Simulation summary

LaNi2GaSi (P4/nmm) / DFT (r2SCAN) / electrons per atom (filled shells, La 5d): 2.3 / band centre from the Fermi level (filled shells, La 5d): -2.72 eV / electrons per atom (filled shells, La 4f): 0.2 / band centre from the Fermi level (filled shells, La 4f): -1.82 eV / electrons per atom (filled shells, Ni 3d): 8.9 / band centre from the Fermi level (filled shells, Ni 3d): -1.98 eV
K2PdPuO6 (potassium palladium plutonium oxide) (No. 139) / hybrid DFT (HSE06) / theoretical gap of one spin: 2.22 eV
MnCr2TeO8 (Cmmm) / r²SCAN+U / energy of formation: -1.9 eV per atom
Ag(111)/TiAl-ended antiperovskite-structured Ti3AlN(001) stack / r²SCAN+rVV10 / work of separation: 2.50 J/m² / work of adhesion (at most twice the metal's surface energy): 2.48 J/m² / contact angle: 0 degrees / spacing: 2.34 Å
Pd4Au5Zn2 (P2/m) / DFT (r2SCAN) / states at the Fermi level: 0.27 per eV per atom
Y3ScO6 (yttrium scandium oxide) (No. 36), Sc-on-Y antisite defect (Sc(Y)), site 8b at 0.2 0.39 0.05, in the growth that favours it most / r²SCAN with HSE06 band edges (remark: further charges may be stable) / formation energy with Fermi level at valence band top (charge 0): 0.31 eV
Ir4ZnB3 (Pmmm) / DFT (r2SCAN) / permittivity at 633 nm (ε1): 5.0 / permittivity at 633 nm (ε2): 14
K2BiCu3F12 (potassium bismuth copper fluoride) (No. 12) / r²SCAN+U / net moment: 0.0 μB per atom